Calculated properties

RPA+ on r2SCAN's orbitals gives Alᵢ migration in InP (indium monophosphide) (q = +1) a migration barrier in all three dimensions of 0.69 eV.
r²SCAN gives Cu₄La₃P₄F₂ in I4/mmm a plasma energy ħω_p of 1.98 eV, a √⟨v_F²⟩ of 3.82 ×10⁵ m/s, a ρ·λ of 50.0 ×10⁻¹⁶ Ω m², a lowest Drude plasma frequency of 0.35 eV, a largest intraband plasma frequency of 2.41 eV and a resistivity scaling figure of merit ρλ for the best axis of 33.9 ×10⁻¹⁶ Ω m².
r2SCAN and r2SCAN+rVV10 predicts that AlGaP₂S₈ in P222 has an ε∞ of 3.97, an ε_ionic of 1.22, an index of refraction of 1.99, an optical birefringence of 0.158, a normal-incidence reflectance below the band gap of 0.110 and an optical polarizability of 35.9 Å³ per formula unit.
r2SCAN+U predicts that NiHfF6 in R-3 has an energy separation to the next valence band of the same spin of 0.00 eV.
r²SCAN predicts that NiCoTi₄ in P4/mmm has an unscreened intraband plasma energy of 4.14 eV, a smallest eigenvalue of the unscreened plasma frequency tensor of 3.40 eV, a lowest plasmon energy of 16.19 eV, a solar absorptance of an opaque sample of 40 %, a visible light transmittance of a 10 nm film of 18 % and a spectral extent of optical hyperbolicity of 0.00 eV.
r²SCAN gives FeCoPt2 in P4/mmm a maximum on-site magnetic moment of 3.38 Bohr magnetons, a Js of 1.28 T, an absolute spin polarisation at the Fermi level of 35 % and a ferromagnetic stabilization energy relative to the lowest competing magnetic order of 23 meV per magnetic atom.
r2SCAN+rVV10 predicts that Al₂SrSe₂S₂ in Cccm (at 600 kelvin) has a lattice thermal conductivity (kL) of 1.4 W m-1 K-1, a lattice contribution to thermal conductivity in the isotopically pure limit of 1.4 W m-1 K-1, a κL at 100 nm grain size of 1.2 W m-1 K-1, a lattice component of thermal diffusivity of 0.89 mm²/s, a CV per unit volume of 1.61 MJ/(m³ K) and an anharmonic linewidth/frequency (heat-capacity-weighted, %) of 3.7.
G0W0 with the Bethe-Salpeter equation (from r2SCAN) predicts that Mg2InSbO6 in R3 (remark: estimated for the indirect exciton, with the direct one at 4.55 eV) has a calculated Eg^opt (G0W0+BSE) of 4.44 eV.
r2SCAN+rVV10 predicts that La₂AsSe in I4₁/amd has a formation enthalpy of -2.11 eV/atom.
PET-OMat-S (machine-learned potential) predicts that AuZnNi₈Lu₂ in P-4m2 has a bulk modulus B0 of 148 GPa.
PBEsol predicts that FeAcSrO₄ in I4mm (up-up-down spin configuration) has a total magnetic moment per atom of 0.14 Bohr magnetons per atom.
r2SCAN shifted to the HSE06 gap gives IrSrF₆ in C2/m a refractive index in the long-wavelength limit of 1.67, an ε∞ of 2.80, a RI at 589 nm of 1.76, a long-wavelength refractive-index anisotropy of 0.091, an optical birefringence at 589 nm of 0.111 and a threshold energy for direct absorption of 1 per micrometer of 2.26 eV.
r²SCAN gives the (100) surface of cubic ZnIn2S4 in Fd-3m (ending in half a plane of Zn over In2S4, from the bulk band edges) a VBM depth below vacuum of 6.40 eV.
HSE06 predicts that Sc₄N₂Te₃ in Pnma has a unit-cell parameter a of 6.821 angstrom, a lattice parameter b of 11.20 angstrom, a unit-cell edge length c of 10.61 angstrom, a crystal density of 4.840 g/cm³, a mean NN distance of 2.337 angstrom and a smallest first-neighbour distance of scandium of 2.012 angstrom.
r2SCAN+rVV10 gives C₄H₄N₄O₂ in Pccn a distance to the convex hull of 386 meV/atom, an E_coh of 4.76 eV/atom and a crystal density of 1.66 g/cm³.
r²SCAN predicts that SnZnRb₂Te₄ in I-42m (-1.5% [001] uniaxial strain) has an electron band mass of 0.34 m0.
r2SCAN+rVV10 with HSE06 band edges predicts that a Pnma CaZrO₃(010)/Pm-3m SrTiO₃(100) heterostructure has a valence band offset of CaZrO₃ with respect to SrTiO₃ of -0.464 eV and a conduction band offset of CaZrO₃ with respect to SrTiO₃ of 1.83 eV.
r²SCAN predicts that AgRbC₂N₂ in R-3m has an electron band mass of 0.91 m0.
HSE06+SOC gives valence-band holes in beta-metaboric acid (remark: The holes are so heavy that they may hop rather than move in bands, which the calculation assumes) a S at carrier concentration 1e+18 cm⁻³ and T = 600 K of 848 μV/K, a S at carrier concentration 1e+19 cm⁻³ and T = 600 K of 650 μV/K, a S at carrier concentration 1e+20 cm⁻³ and T = 600 K of 452 μV/K and a S at carrier concentration 1e+21 cm⁻³ and T = 600 K of 254 μV/K.
PET-OMat-S (machine-learned potential) gives IrRuMoO₆ in P3m1 (ε_biax = -3.6% in the (0001) plane) an atomic volume of 9.8 Å^3/atom.
r2SCAN+rVV10 predicts that ordered GeSe₀.₅Te₀.₅ in Pmn2₁ (ε_biax = -1.2% in the (010) plane) has an E(ε) − E(0) of 2.231 meV/atom and a mean in-plane normal stress in the tension-positive convention of -1.068 GPa.
r2SCAN+U gives ZnVO₅P in C2/c an energy separation to the next valence band of the same spin of 0.00 eV.
r2SCAN+rVV10 gives the Fm-3m CaO(100)/P2/c GdTaO₄(11-1) interface a work of separation per unit area of 1.16 J m⁻², a closest atomic contact across the interface of 2.03 angstrom and an interfacial dipole of -2.28 eV.
r2SCAN+rVV10 gives Rb2AuBr5 in I4mm a number of 4p electrons per rubidium atom in filled states of 6.0, a normalized first moment of the occupied Rb 4p projected density of states about the VBM of -10.02 eV, a number of 5d electrons per gold atom in filled states of 9.3, a normalized first moment of the occupied Au 5d projected density of states about the VBM of -3.90 eV, a number of 4p electrons per bromine atom in filled states of 5.4 and a normalized first moment of the occupied Br 4p projected density of states about the VBM of -2.02 eV.
HSE06+SOC gives CB electrons in wolframite-type magnesium wolframate in P2/c a S at carrier concentration 1e+18 cm⁻³ and T = 900 K of -796 μV/K, a S at carrier concentration 1e+19 cm⁻³ and T = 900 K of -598 μV/K, a S at carrier concentration 1e+20 cm⁻³ and T = 900 K of -401 μV/K and a S at carrier concentration 1e+21 cm⁻³ and T = 900 K of -212 μV/K.
r²SCAN gives Pd2ZnIn in P4/mmm a bulk modulus B0 of 145 GPa.
PBEsol predicts that RbK4CuO2Te in P4/mmm has a lowest zone-centre optic mode frequency (negative when imaginary) of 62.75 cm⁻¹.
LDA predicts that TaWMo4CuIr in Pmm2 (remark: doubtful: the average over energy may be far from the value at the Fermi level itself, and can even change the other way) has a DOS within ~0.2 eV of EF of 1.135 states/eV per atom.
r²SCAN gives Sr2Ag3In in Cm a 11 component of the elastic stiffness tensor in Voigt notation of 60.3 GPa, a 12 component of the elastic stiffness tensor in Voigt notation of 36.7 GPa, a 13 component of the elastic stiffness tensor in Voigt notation of 26.8 GPa, a 22 component of the elastic stiffness tensor in Voigt notation of 68.2 GPa, a 23 component of the elastic stiffness tensor in Voigt notation of 44.4 GPa and a 33 component of the elastic stiffness tensor in Voigt notation of 59.9 GPa.
r2SCAN+rVV10 predicts that C15H10Cl3NO2 in P-1 has a conduction-band effective mass at 8° from the a axis of 7.0 m0 and a conduction-band effective mass at 13° from the c axis of 29 m0.
HISS gives Ca2Pd2Cd in Immm a calculated band gap Eg of 0.00 eV.
r²SCAN predicts that PtBa₅ in Pmma has a DOS at EF of 0.91 per eV per atom.